DFT results

## Zn₂HfO₄ (C2/m)
B3LYP results
high-frequency dielectric constant: 3.63
lowest Γ-point optical vibrational wavenumber: 91 cm^-1
frequency of the highest optical mode at the Γ point (LO–TO splitting included): 726 cm^-1

## Ba₂MnF₆ (P3̄m1)
r2SCAN+U and HSE06 results
remark: has imaginary modes
high-frequency dielectric constant: 2.48
index of refraction: 1.57
birefringence magnitude: 0.004
optical reflectivity at photon energies below E_g: 0.050
high-frequency polarizability α_∞: 10.7 Å³ per formula unit
highest polar longitudinal optical phonon frequency: 443 cm^-1

## K₃Si(NO₃)F₆ (P6₃/mmc)
DFT-HSE06 results
high-frequency dielectric constant: 2.01
index of refraction: 1.42
birefringence magnitude: 0.077
optical reflectivity at photon energies below E_g: 0.030
high-frequency polarizability α_∞: 11.6 Å³ per formula unit

## Na₃Co(CO₃)₂Cl (Fd3̄)
r2SCAN+U and HSE06 results
high-frequency dielectric constant: 2.45
ε_0 − ε_∞: 3.36
index of refraction: 1.56
birefringence magnitude: 0.000
optical reflectivity at photon energies below E_g: 0.048
high-frequency polarizability α_∞: 13.3 Å³ per formula unit

## NaErCl₄ (P2/c)
DFT-HSE06 results
high-frequency dielectric constant: 2.71
index of refraction: 1.65
birefringence magnitude: 0.047
optical reflectivity at photon energies below E_g: 0.060
high-frequency polarizability α_∞: 13.6 Å³ per formula unit

## HfVO₄ (C2/m)
r2SCAN+U and HSE06 results
high-frequency dielectric constant: 4.18
ε_0 − ε_∞: 9.91
index of refraction: 2.04
birefringence magnitude: 0.100
optical reflectivity at photon energies below E_g: 0.118
high-frequency polarizability α_∞: 9.57 Å³ per formula unit

## ScGaTe₃ (Pnma)
r2SCAN and r2SCAN+rVV10 results
high-frequency dielectric constant: 9.21
ε_0 − ε_∞: 4.32
index of refraction: 3.03
birefringence magnitude: 0.255
optical reflectivity at photon energies below E_g: 0.254
high-frequency polarizability α_∞: 27.6 Å³ per formula unit

## Cu₂FeSnS₄ (P4̄2m)
r2SCAN+U and PBEsol+U results
high-frequency dielectric constant: 11.5
ε_0 − ε_∞: 2.00
index of refraction: 3.39
birefringence magnitude: 0.002
optical reflectivity at photon energies below E_g: 0.296
high-frequency polarizability α_∞: 29.6 Å³ per formula unit

## Li₂UI₆ (P3̄1c)
DFT-HSE06 results
high-frequency dielectric constant: 4.18
index of refraction: 2.04
birefringence magnitude: 0.097
optical reflectivity at photon energies below E_g: 0.118
high-frequency polarizability α_∞: 39.9 Å³ per formula unit

## soddyite (U₂SiO₈·2H₂O)
DFT-r2SCAN results
high-frequency dielectric constant: 3.11
ε_0 − ε_∞: 8.11
index of refraction: 1.76
birefringence magnitude: 0.058
optical reflectivity at photon energies below E_g: 0.076
high-frequency polarizability α_∞: 21.4 Å³ per formula unit

## Bi₂Cu₂O₂TeS (P4mm)
DFT-r2SCAN results
high-frequency dielectric constant: 13.2
ε_0 − ε_∞: 99.6
index of refraction: 3.63
birefringence magnitude: 0.310
optical reflectivity at photon energies below E_g: 0.323
high-frequency polarizability α_∞: 27.4 Å³ per formula unit

## VOF₃ (P2₁/c)
r2SCAN and r2SCAN+rVV10 results
high-frequency dielectric constant: 2.62
ε_0 − ε_∞: 2.18
index of refraction: 1.62
birefringence magnitude: 0.048
optical reflectivity at photon energies below E_g: 0.056
high-frequency polarizability α_∞: 5.29 Å³ per formula unit

## Ba2YbBiO6 (R-3)
r2SCAN and PBEsol+U results
high-frequency dielectric constant: 5.06
ε_0 − ε_∞: 18.4
index of refraction: 2.25
birefringence magnitude: 0.020
optical reflectivity at photon energies below E_g: 0.148
high-frequency polarizability α_∞: 21.4 Å³ per formula unit

## BiGaTeO6 (P-31c)
DFT-HSE06 results
high-frequency dielectric constant: 4.43
index of refraction: 2.10
birefringence magnitude: 0.006
optical reflectivity at photon energies below E_g: 0.127
high-frequency polarizability α_∞: 14.7 Å³ per formula unit

## alpha-Mg₂SiO₄
DFT-HSE06 results
high-frequency dielectric constant: 2.68
index of refraction: 1.64
birefringence magnitude: 0.032
optical reflectivity at photon energies below E_g: 0.059
high-frequency polarizability α_∞: 6.21 Å³ per formula unit
expt.: refractive index = 1.63 (forsterite, at 589 nm, single listed value), size of the birefringence = 0.035 (forsterite, at 589 nm, gamma minus alpha)

## NaFeP₂O₆F₂ (P2₁/c)
DFT-HSE06 results
high-frequency dielectric constant: 2.64
index of refraction: 1.63
birefringence magnitude: 0.023
optical reflectivity at photon energies below E_g: 0.057
high-frequency polarizability α_∞: 12.5 Å³ per formula unit